Calculated properties

C15 TiCo2, at 300 K by r2SCAN meta-GGA → median heat-carrier MFP 13 nm, thermal-conductivity-weighted median phonon group velocity 2.4 km s⁻¹, median heat-carrier lifetime 6.0 ps
Er3BeCrS7 [P63], at 600 K by r2SCAN meta-GGA → median heat-carrier MFP 15 nm, thermal-conductivity-weighted median phonon group velocity 2.4 km s⁻¹, median heat-carrier lifetime 4.9 ps
LaSeF [P-6m2, No. 187], at 600 K by r2SCAN meta-GGA → median heat-carrier MFP 12 nm, thermal-conductivity-weighted median phonon group velocity 2.5 km s⁻¹, median heat-carrier lifetime 4.4 ps
CrSnAsO6 [P42nm], at 300 K by r²SCAN+U → median heat-carrier MFP 120 nm, thermal-conductivity-weighted median phonon group velocity 4.2 km s⁻¹, median heat-carrier lifetime 22 ps
In3GaO6 [R-3, No. 148], at 300 K by r2SCAN meta-GGA → median heat-carrier MFP 110 nm, thermal-conductivity-weighted median phonon group velocity 3.1 km s⁻¹, median heat-carrier lifetime 29 ps
Li3BS3 [Pnma, No. 62], at 300 K by r2SCAN meta-GGA → median heat-carrier MFP 30 nm, thermal-conductivity-weighted median phonon group velocity 2.5 km s⁻¹, median heat-carrier lifetime 11 ps
Mg2ZnO3 [Cc, No. 9], at 300 K by r2SCAN meta-GGA → median heat-carrier MFP 110 nm, thermal-conductivity-weighted median phonon group velocity 4.1 km s⁻¹, median heat-carrier lifetime 25 ps
IrTe6I3 [R-3c], at 300 K by r²SCAN+rVV10 → median heat-carrier MFP 14 nm, thermal-conductivity-weighted median phonon group velocity 1.3 km s⁻¹, median heat-carrier lifetime 10 ps
L10 MnPd [P4/mmm], at 300 K by r2SCAN meta-GGA → median heat-carrier MFP 14 nm, thermal-conductivity-weighted median phonon group velocity 2.2 km s⁻¹, median heat-carrier lifetime 7.1 ps
Sr3YRhO6 [R-3c, No. 167], at 600 K by r2SCAN meta-GGA → median heat-carrier MFP 9.9 nm, thermal-conductivity-weighted median phonon group velocity 3.1 km s⁻¹, median heat-carrier lifetime 3.1 ps
CsLiCl2 [C2/c, No. 15], at 300 K by r²SCAN+rVV10 → median heat-carrier MFP 8.6 nm, thermal-conductivity-weighted median phonon group velocity 1.5 km s⁻¹, median heat-carrier lifetime 4.9 ps
Pr3WO6Cl3 [P63/m], at 600 K by r2SCAN meta-GGA → median heat-carrier MFP 12 nm, thermal-conductivity-weighted median phonon group velocity 2.7 km s⁻¹, median heat-carrier lifetime 4.6 ps
Lu4Hf3O12 [P-1, No. 2], at 300 K by r2SCAN meta-GGA → median heat-carrier MFP 64 nm, thermal-conductivity-weighted median phonon group velocity 2.7 km s⁻¹, median heat-carrier lifetime 19 ps
YPaSe4 [C2/m, No. 12], at 600 K by r²SCAN+rVV10 → median heat-carrier MFP 27 nm, thermal-conductivity-weighted median phonon group velocity 2.1 km s⁻¹, median heat-carrier lifetime 12 ps
Zn2SnSe4 [I-4, No. 82], at 600 K by r²SCAN+rVV10 → median heat-carrier MFP 34 nm, thermal-conductivity-weighted median phonon group velocity 2.0 km s⁻¹, median heat-carrier lifetime 16 ps
MnRh2O4 [Fd-3m, No. 227], at 600 K by r²SCAN+U → median heat-carrier MFP 59 nm, thermal-conductivity-weighted median phonon group velocity 3.1 km s⁻¹, median heat-carrier lifetime 16 ps
Hf2N2Se [P-3m1, No. 164], at 300 K by r2SCAN meta-GGA → median heat-carrier MFP 35 nm, thermal-conductivity-weighted median phonon group velocity 2.2 km s⁻¹, median heat-carrier lifetime 16 ps
Cr2O(PO4) [C2/c, No. 15], at 300 K by r²SCAN+U → median heat-carrier MFP 16 nm, thermal-conductivity-weighted median phonon group velocity 3.6 km s⁻¹, median heat-carrier lifetime 4.4 ps
Fe2PdO5 [C2/c], at 300 K by r²SCAN+U → median heat-carrier MFP 56 nm, thermal-conductivity-weighted median phonon group velocity 3.5 km s⁻¹, median heat-carrier lifetime 13 ps
Pr4Si3S12 [R3c, No. 161], at 300 K by r2SCAN meta-GGA → median heat-carrier MFP 5.2 nm, thermal-conductivity-weighted median phonon group velocity 1.7 km s⁻¹, median heat-carrier lifetime 3.6 ps
NaBa3NbO6 [R-3c, No. 167], at 300 K by r2SCAN meta-GGA → median heat-carrier MFP 40 nm, thermal-conductivity-weighted median phonon group velocity 2.5 km s⁻¹, median heat-carrier lifetime 16 ps
rock-salt TaC [Fm-3m, No. 225], at 600 K by r2SCAN meta-GGA → median heat-carrier MFP 79 nm, thermal-conductivity-weighted median phonon group velocity 2.4 km s⁻¹, median heat-carrier lifetime 28 ps
WTeO6 [R-3, No. 148], at 300 K by r2SCAN meta-GGA → median heat-carrier MFP 45 nm, thermal-conductivity-weighted median phonon group velocity 4.6 km s⁻¹, median heat-carrier lifetime 10 ps
Na3MoO3F3 [R3, No. 146], at 300 K by r2SCAN meta-GGA → median heat-carrier MFP 14 nm, thermal-conductivity-weighted median phonon group velocity 2.6 km s⁻¹, median heat-carrier lifetime 4.9 ps